Computed values

According to HSE06, Ag2Ga2Se3Te [C2] has a volume of the unit cell of 424.0 Å³ and a number of formula units Z of 2.
At the PBEsol level, HgMgS2 [R3m] shows a volume of the unit cell (hexagonal axes) of 287.5 Å³ and a number of formula units Z of 3.
At the r²SCAN-L level, PbAlO3 [Pm-3m] shows a unit cell volume of 54.26 Å³ and a number of formula units Z of 1.
According to PET-OMat-S (machine-learned potential), InGaAsBi [R3m] has a cell volume (hexagonal axes) of 378.6 Å³ and a number of formula units Z of 3.